Within r2SCAN+U, MnSc₂SnO₆ [R3] is found to have a mean combined spin moment of each Mn atom and the polarization it induces of 5 Bohr magnetons.
Within r2SCAN+U, NiUO₄ [Imma] is found to have a mean combined spin moment of each Ni atom and the polarization it induces of 2 Bohr magnetons.
Within DFT-r2SCAN, Hf₅MnRu₄ [P4/mmm] is found to have a mean combined spin moment of each Mn atom and the polarization it induces of 0.19 Bohr magnetons.
Within DFT-r2SCAN, La₃GdO₄Br₄ [P4mm] is found to have a mean combined spin moment of each Gd atom and the polarization it induces of 7 Bohr magnetons.
Sr₂TaVO₆ [P2₁/c] was studied in r2SCAN+U, where its mean combined spin moment of each V atom and the polarization it induces equals 2 Bohr magnetons.
BaMnAsF [P4/nmm] was studied in DFT-r2SCAN, where its mean combined spin moment of each Mn atom and the polarization it induces equals 4.58 Bohr magnetons.
Within DFT-r2SCAN, CaVRh₂ [P4/mmm] is found to have a mean combined spin moment of each V atom and the polarization it induces of 0.78 Bohr magnetons.
Within DFT-r2SCAN, Sr3TiRuO7 [I4mm] is found to have a mean combined spin moment of each Ru atom and the polarization it induces of 1.99 Bohr magnetons.
MgMnV(PO4)2F2 [P-1] was studied in r2SCAN+U, where its mean combined spin moment of each Mn atom and the polarization it induces equals 5 Bohr magnetons and its mean combined spin moment of each V atom and the polarization it induces equals 1 Bohr magnetons.
CrSnAsO₆ [P4₂nm] was studied in r2SCAN+U, where its mean combined spin moment of each Cr atom and the polarization it induces equals 3 Bohr magnetons.
Fe2SnI8 [C2/m] was studied in r2SCAN+U+rVV10, where its mean combined spin moment of each Fe atom and the polarization it induces equals 5 Bohr magnetons.
Within r2SCAN+U, TlEuI₃ [Cmcm] is found to have a mean combined spin moment of each Eu atom and the polarization it induces of 6.96 Bohr magnetons.